{"compound": "AuGa2Se4", "space_group": "No. 111", "method": "r²SCAN+rVV10", "average volume per atom [Å³ per atom]": 24.5}
{"compound": "Ni5Ag3", "space_group": "No. 25", "method": "MACE-MPA-0 (machine-learned potential)", "average volume per atom [Å³ per atom]": 13.6}